| Formula | Space group | Functional | Remark | Result |
|---|---|---|---|---|
| cubic SbNa3 | Fm-3m | PBE+D3(BJ) | - | unit-cell volume 398.6 Å³; number of formula units Z 4 |
| monoclinic SbAs$_{3}$O$_{9}$ | Cc, #9 | r2SCAN | - | unit-cell volume (52 atoms) 774.3 Å³; volume per atom 14.89 Å³ |
| monoclinic Ca$_{2}$O$_{2}$Cl$_{3}$ | C2/m, #12 | MACE-MPA-0 (machine-learned potential) | doubtful: it relaxed to a cell whose proportions differ from the given one's by over 8% | unit-cell volume (14 atoms) 314.7 Å³; volume per atom 22.48 Å³ |
| monoclinic TaW$_{3}$S$_{2}$Se$_{6}$ | Pm, #6 | GFN1-xTB (tight binding) | - | unit-cell volume (Z = 1) 216.5 Å³; volume per atom 18.05 Å³ |
| Pd2AgSn | Fm-3m | PBEsol | - | unit-cell volume (Z = 4) 261.2 Å³; volume per atom 16.32 Å³ |
| V15Mo | Cmmm | r2SCAN | - | unit-cell volume (32 atoms) 433.3 Å³; volume per atom 13.54 Å³ |
| monoclinic SnGeSb$_{2}$Se$_{2}$Te$_{3}$ | Cm, #8 | LDA | - | unit-cell volume (18 atoms) 521.6 Å³ |
| ZnInGeAs3 | Cm | r2SCAN+rVV10 | - | unit-cell volume 289.8 Å³; number of formula units Z 2 |